Simulation summary

Dilute-limit S incorporation in AlTi7N8 in Fm-3m was studied in r2SCAN (remark: it replaces N), where its solution enthalpy at the solid solubility limit equals 2.62 eV and its volume change ΔV equals 11.2 Å³ per solute atom.
Within r2SCAN, La3Ag4P4O2 in I4/mmm is found to have a plasma frequency of 2.42 eV, an rms electron group velocity at E_F of 4.40 ×10⁵ m/s, a λ × ρ_0 of 40.5 ×10⁻¹⁶ Ω m², an ω_p,min of 0.54 eV, a largest principal plasma frequency of 2.94 eV and a ρλ product along the best axis of 27.9 ×10⁻¹⁶ Ω m².
Within r2SCAN, Sc3Ni2Al in P4/mmm is found to have a plasma frequency of 5.01 eV, an rms electron group velocity at E_F of 5.23 ×10⁵ m/s, a λ × ρ_0 of 10.5 ×10⁻¹⁶ Ω m², an ω_p,min of 4.51 eV, a largest principal plasma frequency of 5.25 eV and a ρλ product along the best axis of 9.72 ×10⁻¹⁶ Ω m².
a film of YGa2(10-11) on aluminum nitride (10-10) was studied in r2SCAN+rVV10 (remark: this method failed a lab check: work of separation), where its work of separation equals 1.69 J/m².
CdHgZn2Se4 in I-4 was studied in PBEsol, where its enthalpy of formation equals -0.5 eV atom⁻¹.
Within r2SCAN+SOC, FeAsP in Pmn21 is found to have a valence-band spin splitting Δ_v of 0.00 meV and a conduction-electron spin splitting of 5 meV.
Within PBEsol, La4PSb3 in Cmmm is found to have a computed E_g of 0.0 eV.
Within r2SCAN+rVV10, C6H8Na2O11S2 in P-1 is found to have a sulfur 3p occupation number per atom of 1.4 and a DOS-weighted average of E − E_VBM over occupied S 3p states of -7.47 eV.